Calculated properties

gamma-nickel orthosilicate; PBE0; cell volume V 520.2 Å³; number of atoms in the cell 56
eta-Mn3Mo3C; DFT (r2SCAN); conventional cell volume 1449 Å³; number of atoms in the cell 112
NpPuN3 (C2/m); DFT (r2SCAN); unit cell volume (20 atoms) 305.8 Å³; volume per atom 15.29 Å³
Sc4SiS3 (#139); DFT (r2SCAN); cell volume 295.2 Å³; number of formula units Z 2; volume per atom 18.45 Å³